{"formula": "CsNa2BO3", "sg": "Pmmn", "case": "(110) surface, ending in half a plane of Cs over Na, from the bulk band edges", "xc": "HSE06", "surface ionisation energy [eV]": 3.66}
{"formula": "Ba4FeGa2S6F4", "sg": "#62", "xc": "r2SCAN", "minimum Ga–S interatomic distance [Å]": 2.24, "minimum Fe–S interatomic distance [Å]": 2.51, "minimum Ba–F interatomic distance [Å]": 2.63}
{"formula": "CsIr2Sb2", "sg": "#139", "xc": "r2SCAN+rVV10", "interband contribution to ε2 at 0.5 eV": 1.7, "interband contribution to ε2 at 0.75 eV": 1.8, "interband contribution to ε2 at 1 eV": 4.4, "interband contribution to ε2 at 1.25 eV": 6.4, "interband contribution to ε2 at 1.5 eV": 7.7, "interband contribution to ε2 at 2 eV": 13}
{"formula": "RbErSeS", "sg": "#160", "xc": "r2SCAN+rVV10", "electron effective mass in the ab plane [m_e]": 0.46, "me*[001] [m_e]": 0.66}